ZrNb2C3 in P4/nmm | DFT (r2SCAN) | unit cell volume (Z = 2): 141.8 Å³
In12TaSb3O28 in C2/m | hybrid DFT (HSE06) | unit cell volume (Z = 2): 1068 Å³ | volume per atom: 12.14 Å³
ZrTiO4 in No. 31 | rigid-ion Morse (force field) | unit cell volume (12 atoms): 139.6 Å³
Cr5Si in No. 164 | DFT (PBEsol) | unit cell volume: 66.90 Å³ | number of formula units Z: 1 | volume per atom: 11.15 Å³